DFT results

| formula | space group | functional | remark | result |
|---|---|---|---|---|
| Ca1 Cl4 Hg1 | P-4m2 | PBE+D3(BJ) | - | unit cell volume 154.5 Å³; number of formula units Z 1 |
| PbSn5Te6 | C2/m | DFT (PBEsol) | - | unit cell volume 754.7 Å³; number of formula units Z 2 |
| magnesium gallate | Cmce | vdW-DF2 | - | unit cell volume (Z = 4) 334.9 Å³; volume per atom 11.96 Å³ |
| Sc4In5 | I4/mmm | r2SCAN meta-GGA | - | unit cell volume 413.6 Å³; number of formula units Z 2; volume per atom 22.98 Å³ |
| RuCu2 | Cmcm | DFT (PBEsol) | - | unit cell volume (12 atoms) 146.8 Å³ |
| Gd7 O16 Ru1 Sc8 | Pm | r2SCAN meta-GGA | - | unit cell volume (64 atoms) 1112 Å³ |
| Cs2 Cu3 F12 La1 | R-3m | r2SCAN meta-GGA | - | unit cell volume (hexagonal axes, 54 atoms) 847.8 Å³ |
| Se5 Te3 Zr4 | Pm | SevenNet-l3i5 (machine-learned potential) | - | unit cell volume 340.3 Å³; number of formula units Z 1 |
| K4P2S6·4H2O | P21/c | r2SCAN meta-GGA | - | unit cell volume (48 atoms) 810.7 Å³ |
| C2 Ga1 In1 La2 O2 | P3m1 | SevenNet-0+D3(BJ) (machine-learned potential) | - | unit cell volume 130.1 Å³; number of formula units Z 1; volume per atom 16.26 Å³ |
| Be4 Li7 Mo9 N36 Si14 | Cm | r²SCAN+rVV10 | - | unit cell volume (Z = 2) 1331 Å³; volume per atom 9.510 Å³ |
| Hg4 S1 Te6 Zn3 | R3m | DFT (PBEsol) | - | unit cell volume (hexagonal axes, Z = 3) 1278 Å³ |
| Zr3TlS | Cmcm | r²SCAN+rVV10 | - | unit cell volume (20 atoms) 420.6 Å³ |
| Cs2 O2 Pb1 | P-1 | r2SCAN meta-GGA | - | unit cell volume (20 atoms) 577.8 Å³ |
| Bi8 Ga7 In1 | F-43m | r²SCAN+rVV10 | - | unit cell volume 2069 Å³; number of atoms in the cell 64; volume per atom 32.33 Å³ |
| In1 Se2 Tl1 | R3m | PET-OMAD-S (machine-learned potential) | - | unit cell volume (hexagonal axes, 12 atoms) 312.3 Å³ |
| F6 Ga1 Nb1 | Fm-3m | DFT (PBEsol) | - | unit cell volume 717.5 Å³; number of formula units Z 4 |
| I3 La2 N1 | Cmme | vdW-DF-cx | - | unit cell volume (Z = 4) 808.8 Å³ |
| Ba3 O8 Sr1 | Immm | DFT (PBEsol) | - | unit cell volume (24 atoms) 371.3 Å³ |
| Bi1 In1 Li2 Te4 | P2/m | r²SCAN+D3(BJ)+SOC | - | unit cell volume 223.0 Å³; number of atoms in the cell 8 |
| Ag1 F6 Os1 | R-3 | r2SCAN meta-GGA | - | unit cell volume (hexagonal axes, 24 atoms) 365.0 Å³; volume per atom 15.21 Å³ |
| Cl1 Na1 O2 | Cmcm | SevenNet-l3i5 (machine-learned potential) | doubtful: it relaxed to a cell whose proportions differ from the given one's by over 8% | unit cell volume (16 atoms) 295.8 Å³ |
| S5 Se1 Zn6 | P3m1 | DFT (PBE) | - | unit cell volume (12 atoms) 248.4 Å³ |
| Ir8Pt | I4/mmm | r2SCAN meta-GGA | - | unit cell volume 257.8 Å³; number of atoms in the cell 18 |